First-principles data

Compound  Symmetry  Method  Remark  Result
cubic W3Cr  Pm-3n, no. 223  DFT-LDA  -  cell volume V 116.4 Å³; number of formula units Z 2; volume per atom 14.55 Å³
Mg4Ni3In  P4/mmm  DFT (PBEsol)  -  cell volume V (8 atoms) 123.9 Å³
cubic Ba2MgSeO6  Fm-3m, no. 225  mBEEF  -  cell volume V (Z = 4) 509.9 Å³; volume per atom 12.75 Å³
orthorhombic YMnAl2  Cmcm, no. 63  r2SCAN meta-GGA  -  cell volume V 309.7 Å³; number of formula units Z 4
monoclinic aluminum niobate (AlNbO4)  P21/c, no. 14  DFT (PBEsol)  -  cell volume V 124.2 Å³; number of formula units Z 2
cubic RuCoAl2  Fm-3m, no. 225  PET-OMAD-S (machine-learned potential)  -  cell volume V (16 atoms) 195.6 Å³
hexagonal ThCo2H6  P6/mmm, no. 191  r2SCAN meta-GGA  -  cell volume V (Z = 1) 71.37 Å³
rhombohedral yttrium oxyfluoride  -  DFT (PBEsol)  -  cell volume V (hexagonal axes, 18 atoms) 231.9 Å³
monoclinic Pb3Mg2Sn3S8  Cm, no. 8  DFT (PBEsol)  -  cell volume V 732.7 Å³; number of atoms in the cell 32
CoSbTe  P213  LDA+U  -  cell volume V 229.3 Å³; number of atoms in the cell 12; volume per atom 19.11 Å³
Ta2Ti3C5  Immm  PET-OMAD-S (machine-learned potential)  -  cell volume V (Z = 2) 206.4 Å³
tetragonal Bi2FeAlO6  P4/mmm, no. 123  DFT (PBE)  -  cell volume V (Z = 1) 110.2 Å³
rhombohedral aluminum phosphide (AlP)  R-3m, no. 166  DFT (PBEsol)  -  cell volume V (hexagonal axes, 6 atoms) 89.77 Å³; volume per atom 14.96 Å³
cubic Th4Rh12Ga  Im-3m, no. 229  r2SCAN meta-GGA  -  cell volume V (34 atoms) 591.9 Å³; volume per atom 17.41 Å³
ZrGe2N4  R-3m  r2SCAN meta-GGA  -  cell volume V (hexagonal axes) 256.6 Å³; number of atoms in the cell 21
hexagonal Zr6CoAlSb  P-62c, no. 190  DFT (PBEsol)  -  cell volume V 362.3 Å³; number of formula units Z 2
trigonal GaAlPN  P3m1, no. 156  PET-OMat-S (machine-learned potential)  -  cell volume V (Z = 1) 63.70 Å³
hexagonal Sc2PBi  P63/mmc, no. 194  r2SCAN meta-GGA  -  cell volume V (Z = 2) 181.0 Å³; volume per atom 22.63 Å³
tetragonal Ti8Co2CuC8  P4/nmm, no. 129  r2SCAN meta-GGA  -  cell volume V 394.8 Å³; number of atoms in the cell 38
triclinic NaNp4O12  P-1, no. 2  r2SCAN+U  -  cell volume V 276.6 Å³; number of formula units Z 1
orthorhombic UMo2N6  Amm2, no. 38  r2SCAN meta-GGA  -  cell volume V 241.2 Å³; number of formula units Z 2
rhombohedral silver cyanide (AgCN)  R3m, no. 160  r2SCAN+rVV10  -  cell volume V (hexagonal axes) 150.7 Å³; number of atoms in the cell 9; volume per atom 16.74 Å³
PdFe  Pm-3m  DFT (PBEsol)  not the ground state  cell volume V (2 atoms) 26.97 Å³; volume per atom 13.49 Å³
tetragonal MgZnGe2As4  I-4, no. 82  PET-OMAD-S (machine-learned potential)  -  cell volume V 376.6 Å³; number of formula units Z 2